Computed values

When CsAgCeCl6 in P-31c is calculated with r²SCAN+rVV10, the electrons per atom (filled shells, Cs 5p) is 6.0, the band centre from the valence band top (filled shells, Cs 5p) is -6.86 eV, the electrons per atom (filled shells, Ag 4d) is 9.9, the band centre from the valence band top (filled shells, Ag 4d) is -1.63 eV, the electrons per atom (filled shells, Ce 5d) is 1.9 and the electrons per atom (filled shells, Ce 4f) is 1.0.

When the In0.1875Al0.75Ga0.0625As/Al0.4375Ga0.5625As0.8125Sb0.1875 heterojunction on a (001) GaAs substrate is calculated with HSE06+SOC, the electron barrier from the first layer into the second is 0.143 eV, the hole barrier from the first layer into the second is -0.438 eV, the calculated first layer's gap is 1.84 eV and the calculated second layer's gap is 1.55 eV.

When La2Pd15Au2 in R-3m is calculated with r2SCAN, the calculated band gap with spin-orbit coupling is 0.00 eV.

When LaPt3Si in P4mm is calculated with isotropic Eliashberg theory in PBEsol, the superconducting temperature by isotropic Eliashberg theory is 1.1 K. As measured, it has a superconducting temperature of 0.6 K.

When RaHf(AsO4)2 in C2/m is calculated with r2SCAN, the field gradient Vzz (As) is -6.74 ×10²¹ V/m², the field gradient's asymmetry (As) is 0.03, the quadrupole coupling size (As) is 50.7 MHz and the highest NQR line (As) is 25.4 MHz.

When LaZr2Ni in P4/mmm is calculated with HSE06, the volume is 21.9 Å³ per atom.

When CdSb2 in P-3m1 is calculated with OFR2, the volume is 27.3 Å³ per atom.

When a Cl interstitial (Cl_i) in non-crystalline O0.6667Ti0.3333 is calculated with HSE06 (remark: this method missed its lab check; a learned potential made the glass; only 3 of 6 sites gave a value), the standard deviation over sites of the vertical level above valence band (charge -1 to 0) is 0.19 eV.

When the (100) face of Ti4C3N in Pm-3m is calculated with r2SCAN, the surface energy is 1.67 J/m².

When Na substituting for Ba (NaBa) in rock-salt BaS is calculated with r²SCAN+rVV10 with HSE06 band edges, the emission width at 300 K (electron capture at charge 0) is 0.39 eV.

We ran r²SCAN+D3(BJ) on TaWCSe2 in P3m1 and found that its density is 10.63 g/cm³, its mean distance to the nearest neighbour is 2.356 Å, its lattice constant a is 3.298 Å, its lattice constant c is 8.863 Å and its mean distance from the W site to its 3 nearest neighbours is 2.183 Å.

We ran PBEsol on Al substituting for Se (AlSe) (3-fold site) in Bi2Se3O10 in C2/c (1-in-6 replacement) and found that its substitution energy is -2.43 eV.

When Cr3Fe in Pm-3n is calculated with HSE06 (remark: doubtful), the Poisson's ratio (Hill average) is 0.314, the longitudinal speed of sound in a polycrystal is 7.539 km/s, the transverse speed of sound in a polycrystal is 3.926 km/s and the elastic Debye temperature is 592.0 K.

When the (010) face of SrTi2O5 in Cmcm (2 O termination above Sr, from the bulk band edges) is calculated with HSE06, the surface ionization energy is 6.79 eV.

We ran r²SCAN+rVV10 on LaIn4SnS8 in R3m and found that its plasma frequency is 1.97 eV, its rms Fermi velocity is 4.81 ×10⁵ m/s, its resistivity times mean free path is 63.1 ×10⁻¹⁶ Ω m², its lowest plasma frequency is 1.54 eV, its highest plasma frequency is 2.64 eV and its resistivity times mean free path along best axis is 38.9 ×10⁻¹⁶ Ω m².

When BaCu3SbO5 in P2/c is calculated with r2SCAN, the density is 6.05 g/cm³, the energy above competing phases is 37 meV/atom, the cohesive energy is 4.48 eV/atom and the states at Fermi level is 0.08 per eV per atom.